[r2SCAN with HSE06 band edges] CaO5Te2 (space group P21/c, monoclinic), carbon-on-oxygen substitution, site 4e at 0.48 0.61 0.09 (remark: further charges may be stable): transition level ε(+4/+2) measured from the VBM = 1.75 eV, transition level ε(+4/+2) measured down from the CBM = 2.96 eV, transition level ε(+2/+1) measured from the VBM = 2.23 eV, transition level ε(+2/+1) measured down from the CBM = 2.48 eV, transition level ε(+1/0) measured from the VBM = 2.66 eV, transition level ε(+1/0) measured down from the CBM = 2.06 eV
[HSE] N6Sr5Ti2 (space group C2/c, monoclinic), cobalt-on-titanium substitution: transition level ε(−1/−2) measured from the VBM = 2.09 eV, transition level ε(−1/−2) measured down from the CBM = 0.50 eV
[HSE] N2O6Sr (space group Pa-3, cubic), lithium-on-strontium substitution (remark: further charges may be stable): transition level ε(0/−1) measured from the VBM = 1.10 eV, transition level ε(0/−1) measured down from the CBM = 4.78 eV
[r2SCAN with HSE06 band edges] cubic N4Zr3, tantalum-on-zirconium substitution: transition level ε(+1/0) measured from the VBM = 1.56 eV, transition level ε(+1/0) measured down from the CBM = 0.00 eV